SrAuNpTe3 (space group Cmcm) | r²SCAN+rVV10 | barycentre of the filled part of the Te 5s band referenced to the valence band edge Ev: -11.28 eV | Te 5p orbital occupancy per atom: 4.7 | barycentre of the filled part of the Te 5p band referenced to the valence band edge Ev: -2.75 eV
BeZnTe₂ (space group P4̄m2), uniaxially strained by -0.75% along [001] | WC | volume: 25 Å³/atom
CaSc₂Au₂ (space group P4/mbm) | r2SCAN | hyperbolic window width: 0.00 eV | mean interband ε″ (800–2500 nm): 33
ScIr3Si7 (space group R-3c) | r2SCAN | ρλ product along the least favorable axis: 370 ×10⁻¹⁶ Ω m²
CuCoMnSe3 (space group P21/m) | r²SCAN + SOC | Cu orbital moment for magnetization along the b axis: 0.003 μB | Co orbital moment for magnetization along the b axis: 0.100 μB
V₃MoO₆ (space group R3), start: HSE06 | G0W0@HSE06 | G0W0 quasiparticle band gap with an HSE06 starting point: 2.07 eV | minimum spin-conserving direct band gap (HSE06+G0W0): 2.12 eV | CBM exchange splitting (G0W0, HSE06 starting point): 0.00 eV | energy separation between spin-up and spin-down valence band maxima from one-shot GW on HSE06: 0.00 eV
Cs₃LuAs₂S₈ (space group P1̄) | r²SCAN+rVV10 | energy above hull (E_hull): 18 meV per atom | crystal binding energy relative to isolated atoms: 3.77 eV atom⁻¹ | theoretical density: 3.80 g/cm³
Sc2S3-type Lu₂Se₃ | r²SCAN+rVV10 | Bader partial charge averaged over Lu sites: 1.91 e | Bader partial charge averaged over Se sites: -1.27 e
C7H10N2O6 (space group C2/c) | r²SCAN+rVV10 | volume: 8 Å³/atom
Au₃Ga₂Bi (space group Pmmn) | r2SCAN | color coordinate L*: 87 | a*: 0.00 | CIELAB yellow-blue coordinate b*: 1 | chroma (C*ab): 1
Y₂Rh₂Sb (space group Immm) | LDA | D(E) averaged from about 0.2 eV below to about 0.2 eV above EF: 0.468 states/eV per atom
Y₂MnAuC (space group P4/mmm) | r2SCAN | Vzz(Y): -17.2 ×10²¹ V/m² | asymmetry parameter η of the Y EFG tensor: 0.14 | Vzz(Mn): -18.7 ×10²¹ V/m² | asymmetry parameter η of the Mn EFG tensor: 0.00 | magnitude of the Mn quadrupole coupling constant: 149 MHz | max. NQR freq. (Mn): 44.7 MHz